DFT results

triclinic LiMnCl4 (space group P-1, #2); HSE06; maximum absolute local magnetic moment on Mn (atomic-sphere integration) 3.74 Bohr magnetons
rhombohedral CuCo3S8 (space group R-3, #148); r2SCAN (remark: metallic, and in good metals electrons carry most of the heat); bulk/shear modulus ratio 2.05; longitudinal sound velocity 6.15 km s⁻¹; vt 3.34 km s⁻¹; mean sound velocity vm 3.73 km s⁻¹; Debye temperature θD 455 K; κ_min 1.2 W m-1 K-1
rhombohedral Ca3LaTl4 (space group R-3m, #166); r2SCAN; average partial charge on calcium by Bader partitioning 1.34 e; average partial charge on lanthanum by Bader partitioning 1.31 e; average partial charge on thallium by Bader partitioning -1.33 e
tetragonal LaIr2GeSi (space group I4mm, #107); PBEsol + SOC; energy of the highest-frequency phonon mode 48 meV
trigonal CsCrVCl6 (space group P312, #149); HSE06; maximum absolute local magnetic moment on Cr (atomic-sphere integration) 2.81 Bohr magnetons; maximum absolute local magnetic moment on V (atomic-sphere integration) 2.48 Bohr magnetons
ZnBeSi2N4 (space group I-4); r2SCAN; C11 351 GPa; C12 145 GPa; C13 168 GPa; C33 365 GPa; C44 210 GPa; C66 190 GPa
orthorhombic K2SnTe2 (space group Cmc2_1, #36); an optimally tuned hybrid with spin-orbit coupling; computed energy band gap 2.06 eV
tetragonal AgAu (space group I4_1/amd, #141); r2SCAN; ρλ along the worst axis 10.4 ×10⁻¹⁶ Ω m²
Lu11Y5O24 (space group C2); r2SCAN; hole effective mass at 13 degrees from the crystallographic a direction 3.8 m_0; effective mass of holes at 13° to the ab-plane normal 4.2 m_0; hole effective mass along the b axis 5.0 m_0
SrCaMgSi2O7 (space group P21); r2SCAN; Sr-site Vzz -6.57 ×10²¹ V/m²; electric field gradient asymmetry η at the strontium nucleus 0.25; magnitude of e²qQ/h at the Sr site 48.4 MHz; position of the highest-frequency peak in the strontium NQR spectrum 8.03 MHz; Ca-site Vzz -2.56 ×10²¹ V/m²; electric field gradient asymmetry η at the calcium nucleus 0.19
CaY2Cu3 (space group P4/mmm); r2SCAN; real dielectric function ε1(633 nm) -3.3; ε″(633 nm) 5.3
9R-carborundum; HSE06+D3; computed min. direct gap 4.47 eV; ρ 3.31 g/cm3 [expt.: SiC (cubic, F-43m): smallest direct gap = 6.0 eV (300 K); SiC (phase not stated): density = 3.22 g/cm³ (true density)]
cubic Rb2NaCrCl6 (space group Fm-3m, #225); r²SCAN+U+rVV10; maximum spin moment within an atomic sphere 2.72 Bohr magnetons
monoclinic strontium sulphite (space group P2_1/m, #11); r2SCAN; highest LO frequency of the IR-active modes 1028 1/cm
tetragonal MgRhZn2 (space group P4/mmm, #123); r2SCAN; ρλ along the worst axis 9.69 ×10⁻¹⁶ Ω m²
tetragonal CrTa2S2 (space group I4/mmm, #139); r2SCAN; bulk modulus 71 GPa